Computed values

Compound  Symmetry  System  Method  Intragrain lattice thermal conductivity along a for a grain size of 100 nm [W/mK]  b-axis κ_ph within one 100 nm crystallite [W/mK]  c-axis κ_ph within one 100 nm crystallite [W/mK]
RbK2Zn2F7  I4/mmm, no. 139  at 300 K  DFT (r2SCAN)  2.1  2.1  1.1
MnSbO4  Cmmm  at 600 K  r²SCAN+U  9.8  3.7  22